Compound  Space group  Case  Functional  Remark  Result
Ca2Al2Hf2O9  Pbcn  Ca vacancy  r2SCAN with HSE06 band edges  -  (-2/-1) thermodynamic transition level above the valence band edge 1.95 eV; (-2/-1) thermodynamic transition level below the conduction band edge 4.90 eV
cubic Au3NbTe4  P-43m  interstitial Au  HSE06 hybrid DFT  -  (0/+1) thermodynamic transition level above the valence band edge 0.98 eV; (0/+1) thermodynamic transition level below the conduction band edge 0.59 eV; (-1/0) thermodynamic transition level above the valence band edge 1.26 eV; (-1/0) thermodynamic transition level below the conduction band edge 0.32 eV
monoclinic Ca2PtSnO6  P21/c  Ca vacancy  HSE06 hybrid DFT  further charges may be stable  (-2/-1) thermodynamic transition level above the valence band edge 0.64 eV; (-2/-1) thermodynamic transition level below the conduction band edge 2.12 eV
monoclinic ZrO2  P21/c  O vacancy neighboring a substitutional Sr impurity at the Zr site  r2SCAN meta-GGA  -  (-1/0) thermodynamic transition level above the valence band edge 3.50 eV; (-2/-1) thermodynamic transition level above the valence band edge 4.10 eV